DFT results

With a search for surface states (r2SCAN+rVV10), we obtain for ordered In0.5Al0.5Sb (space group P-4m2, #115) (remark: may differ on a face or cut of like energy) a calculated extension of empty surface states into the gap from the conduction band edge of 0.26 eV, a calculated band gap narrowing due to occupied surface states of 0.00 eV and a calculated energy range of the band gap covered by surface states of 0.26 eV.
With a search for surface states (r2SCAN), we obtain for RuSbS (space group P21/c) (remark: may differ on a face or cut of like energy) a calculated extension of empty surface states into the gap from the conduction band edge of 0.35 eV, a calculated band gap narrowing due to occupied surface states of 0.43 eV and a calculated energy range of the band gap covered by surface states of 0.78 eV.
Calculations on CdZn2O3 (space group Cc, #9) with a search for surface states (r2SCAN) (remark: may differ on a face or cut of like energy) yield a calculated extension of empty surface states into the gap from the conduction band edge of 0.00 eV, a calculated band gap narrowing due to occupied surface states of 0.10 eV and a calculated energy range of the band gap covered by surface states of 0.10 eV.